First-principles data

- SrSO4 (space group Ia-3d): DFT-PBEsol total magnetic moment 0.00 μB per formula unit
- rhombohedral BiSbAsTe3SI (space group R3m): r2SCAN+rVV10 total magnetic moment 0.00 μB per formula unit
- cubic ThIr3 (space group Pm-3m): DFT-r2SCAN total magnetic moment 0.00 μB per formula unit
- tetragonal W5Si2 (space group I4/mmm): DFT-r2SCAN total magnetic moment 0.00 μB per formula unit
- monoclinic Li2B6O9F2 (space group Cc): DFT-r2SCAN total magnetic moment 0.00 μB per formula unit
- Na2ZnSi2O6 (space group Fdd2): DFT-r2SCAN total magnetic moment 0.00 μB per formula unit
- tetragonal PtMn (space group P4/mmm): MVS total magnetic moment 0.00 μB per formula unit
- orthorhombic Sc2TiSe4 (space group Cmmm): DFT-HSE06 (remark: another spin order may be lower) total magnetic moment 1.29 μB per formula unit